With DFT-r2SCAN, we obtain for the Ba-Ca-La-Ir compound BaCa2LaIr (space group P4/mmm) (at the lattice parameters of BaCa2LaNi) a ρλ along the c-axis of 24.95 10⁻¹⁶ Ω m².

Calculations on phi-AgIn2 (space group I4/mcm) with DFT-PBEsol yield a ρλ along the c-axis of 9.891 10⁻¹⁶ Ω m².

Calculations on ScCo3B2 (space group P6/mmm) with DFT-PBEsol yield a ρλ along the c-axis of 4.540 10⁻¹⁶ Ω m².

With DFT-r2SCAN, we obtain for the Zr-Ti-Ga compound Zr2TiGa (space group P4/mmm) (at the lattice parameters of Zr2TiSn) a ρλ along the c-axis of 13.98 10⁻¹⁶ Ω m².